When Cl8Co2KSb (space group R-3) is calculated with r²SCAN+U+rVV10, the sizes of spin moments (with spin-orbit coupling, Co) is 2.54 μB. We ran r²SCAN+rVV10 on Na3Mn2PaTe6 (space group C2/m) and found that its sizes of spin moments (with spin-orbit coupling, Mn) is 4.45 μB. We ran DFT-r2SCAN on Al3HfSc5 (space group P63/mcm) and found that its sizes of spin moments (with spin-orbit coupling, Hf) is 0.31 μB and its net spin moment (with spin-orbit coupling) is 0.90 μB per formula unit. We ran DFT-r2SCAN on K2NpO6Pt (space group I4/mmm) and found that its sizes of spin moments (with spin-orbit coupling, Pt) is 0.32 μB, its sizes of spin moments (with spin-orbit coupling, Np) is 0.26 μB, its sizes of spin moments (with spin-orbit coupling, O) is 0.10 μB and its net spin moment (with spin-orbit coupling) is 0.69 μB per formula unit. We ran r²SCAN+U on O6Pb2PuSr (space group C2/m) and found that its sizes of spin moments (with spin-orbit coupling, Pu) is 1.70 μB. We ran DFT-r2SCAN on AuO2Pd (space group P63/mmc) and found that its sizes of spin moments (with spin-orbit coupling, Pd) is 0.57 μB. When Nb2VW (space group Fm-3m) is calculated with DFT-r2SCAN, the sizes of spin moments (with spin-orbit coupling, V) is 1.41 μB. When CrO4Pa (space group Pbcn) is calculated with r²SCAN+U, the sizes of spin moments (with spin-orbit coupling, Cr) is 2.39 μB. We ran r²SCAN+U on Ag2Br9Cs3Pu (space group P-3m1) and found that its sizes of spin moments (with spin-orbit coupling, Pu) is 4.33 μB and its net spin moment (with spin-orbit coupling) is 3.92 μB per formula unit. When Br6CsCuOs (space group P312) is calculated with r²SCAN+rVV10, the sizes of spin moments (with spin-orbit coupling, Cu) is 0.31 μB, the sizes of spin moments (with spin-orbit coupling, Os) is 0.85 μB and the net spin moment (with spin-orbit coupling) is 1.85 μB per formula unit. We ran r²SCAN+rVV10 on NaReCl6 (space group C2/m) and found that its sizes of spin moments (with spin-orbit coupling, Re) is 1.14 μB. When CeAg2UO2Te2 (space group P4mm) is calculated with DFT-r2SCAN, the sizes of spin moments (with spin-orbit coupling, Ce) is 0.98 μB, the sizes of spin moments (with spin-orbit coupling, U) is 2.16 μB and the net spin moment (with spin-orbit coupling) is 3.86 μB per formula unit. We ran DFT-r2SCAN on Ir3Ni (space group P-6m2) and found that its sizes of spin moments (with spin-orbit coupling, Ni) is 0.80 μB. We ran DFT-r2SCAN on NpPtSb (space group F-43m) and found that its sizes of spin moments (with spin-orbit coupling, Np) is 3.44 μB. We ran r²SCAN+U on CeTaO4 (space group I41/a) and found that its sizes of spin moments (with spin-orbit coupling, Ce) is 0.94 μB and its net spin moment (with spin-orbit coupling) is 0.99 μB per formula unit. When CoIr2Y2 (space group Immm) is calculated with DFT-r2SCAN, the sizes of spin moments (with spin-orbit coupling, Co) is 1.96 μB and the sizes of spin moments (with spin-orbit coupling, Ir) is 0.22 μB. When Bi7C12Fe8La21 (space group Fm-3m) is calculated with DFT-r2SCAN, the sizes of spin moments (with spin-orbit coupling, Fe) is 2.00 μB. We ran r²SCAN+U on Ba3O9Ta2Ti (space group P-1) and found that its sizes of spin moments (with spin-orbit coupling, Ti) is 1.07 μB. When Ac2CuNiO6 (space group Fm-3m) is calculated with r²SCAN+U, the sizes of spin moments (with spin-orbit coupling, Cu) is 0.70 μB, the sizes of spin moments (with spin-orbit coupling, Ni) is 0.82 μB and the net spin moment (with spin-orbit coupling) is 0.62 μB per formula unit. We ran DFT-r2SCAN on F8HgNa2Rb (space group P-1) and found that its sizes of spin moments (with spin-orbit coupling, Hg) is 0.59 μB. We ran DFT-r2SCAN on YAm4O9 (space group Imm2) and found that its sizes of spin moments (with spin-orbit coupling, Am) is 4.68 μB and its net spin moment (with spin-orbit coupling) is 20.36 μB per formula unit. When SrPuO3 (space group Pnma) is calculated with DFT-r2SCAN, the sizes of spin moments (with spin-orbit coupling, Pu) is 3.40 μB and the net spin moment (with spin-orbit coupling) is 3.84 μB per formula unit. We ran DFT-r2SCAN on AuNpS5Sr2 (space group Cmc21) and found that its sizes of spin moments (with spin-orbit coupling, Np) is 2.64 μB. When NiPt2 (space group I4/mmm) is calculated with DFT-r2SCAN, the sizes of spin moments (with spin-orbit coupling, Ni) is 1.02 μB, the sizes of spin moments (with spin-orbit coupling, Pt) is 0.31 μB and the net spin moment (with spin-orbit coupling) is 1.56 μB per formula unit.